Calculated properties

At the PBEsol level, the barium lead titanium oxide BaPbTi2O6 (space group Amm2) shows a volume of the conventional unit cell (Z = 2) of 251.5 Å³.